First-principles data

At the HSE06 hybrid DFT level, the (Ca<sub>Ga</sub>–Ca<sub>Ga</sub>) defect complex in wurtzite gallium nitride [P6<sub>3</sub>mc] (remark: shallow levels aren't counted) shows a lowest stable charge of -2 e.
According to HSE06 hybrid DFT, the (La<sub>Zr</sub>–N<sub>O</sub>) defect complex in monoclinic zirconium dioxide (remark: shallow levels aren't counted) has a lowest stable charge of -2 e.
At the HSE06 hybrid DFT level, the (P<sub>C</sub>–Si<sub>C</sub>) defect complex in diamond (carbon) (remark: the host may rearrange around P_C–Si_C(-3); shallow levels aren't counted) shows a lowest stable charge of -3 e.
According to HSE06 hybrid DFT, Ge on Si's site next to O on N's site in β-Si3N4 [P63/m] (remark: the host may rearrange around Ge_Si–O_N(-3); some electrons of Ge_Si–O_N(-3) may be the host's own; shallow levels aren't counted) has a lowest stable charge of -3 e.
According to HSE06 hybrid DFT, the (B<sub>Si</sub>–Na<sub>i</sub>) defect complex in alpha-quartz silica [P3<sub>2</sub>21] (remark: the host may rearrange around B_Si–Na_i(-2); some electrons of B_Si–Na_i(-2) may be the host's own; shallow levels aren't counted) has a lowest stable charge of -2 e.
At the HSE06 hybrid DFT level, the (Ga<sub>Sn</sub>–N<sub>O</sub>) defect complex in rutile tin dioxide (remark: shallow levels aren't counted) shows a lowest stable charge of -1 e.